First-principles data

Bi4 S1 Se1 Te4 (P2/m, no. 10), -2.25% axial strain in the [010] direction
functional: HSE06+D3
calculated Eg: 0.8 eV

Cl7 Mo2 O2 Tl1 (Pmmn, no. 59)
functional: r²SCAN+U+rVV10
remark: without LO-TO splitting
highest Γ-point phonon frequency: 1036 1/cm

Zr2CoGa8 (P4/mmm), (113) surface, no spin
functional: r²SCAN
WF: 4.5 eV

scheelite-type KIO4, hole-type charge carriers
functional: HSE06 + SOC
remark: The holes are so heavy that they may hop rather than move in bands, which the calculation assumes
thermopower S with 1e+18 carriers/cm³ at 900 K: 938 uV/K
thermopower S with 1e+19 carriers/cm³ at 900 K: 740 uV/K
thermopower S with 1e+20 carriers/cm³ at 900 K: 541 uV/K
thermopower S with 1e+21 carriers/cm³ at 900 K: 343 uV/K

N11 Si6 Sm3 (P4bm, no. 100)
functional: r²SCAN
B/G: 1.49
longitudinal speed of sound: 7.56 km/s
transverse speed of sound: 4.50 km/s
average sound velocity: 4.98 km/s
Debye temperature (ΘD): 645 K
theoretical minimum κL: 1.7 W/(m K)

lithium calcium vanadium oxide LiCaVO4 (I-4, no. 82)
functional: r²SCAN
formation enthalpy: -2.8 eV/atom

strontium manganese oxide Sr4Mn3O10 (Cmce, no. 64), temperature: 300
functional: r²SCAN+U
remark: without scattering by spins
largest principal value of the r2SCAN+U BTE lattice thermal conductivity tensor at 300 K: 2.46 W/(m K)
r2SCAN+U BTE mean phonon thermal conductivity at 300 K neglecting phonon-isotope scattering: 1.90 W/(m K)
κL along a at 300 K (BTE, r2SCAN+U): 2.46 W/(m K)
lattice thermal conductivity along the b axis at 300 K (BTE, r2SCAN+U): 1.27 W/(m K)
c-axis lattice thermal conductivity at 300 K from the Boltzmann transport equation with r2SCAN+U: 1.96 W/(m K)

barium copper silicide BaCuSi (P213, no. 198)
functional: r²SCAN
imaginary part of the interband dielectric function at 3 eV: 9.9
imaginary part of the interband dielectric function at 5 eV: 5.9

paraelectric SbSI
functional: vdW-DF3-opt2
formation enthalpy: -0.4 eV/atom
lab value: SbSI (phase not stated): formation enthalpy = -25.4 kcal/mol (vapour pressure measurement)

intermetallic CaNi3Zn2 (Cmmm, no. 65)
functional: r²SCAN
theoretical density: 6.61 g/cm³
decomposition energy ΔEd (compound minus competing phases): -16 meV per atom
E_coh per atom: 3.42 eV/atom
density of states at the Fermi level: 0.41 per eV per atom

intermetallic Sr2Ag3Au2 (C2/m, no. 12)
functional: r²SCAN
C46: -2.6 GPa

intermetallic Ca5Ga2Sn5 (C2/m, no. 12)
functional: r²SCAN
Re εr at 633 nm wavelength: -0.49
imaginary permittivity ε″ at 633 nm: 19